Sr5Al2Sb6 (Pbam)
functional: r²SCAN+rVV10
energy above hull: 0.0 meV/atom
cohesive energy: 3.61 eV/atom
density: 4.80 g/cm³
formation energy with spin-orbit coupling: -0.993 eV/atom
experiment: Sr5Al2Sb6 (orthorhombic, Pnma): density = 4.83 g/cm³ (X-ray density)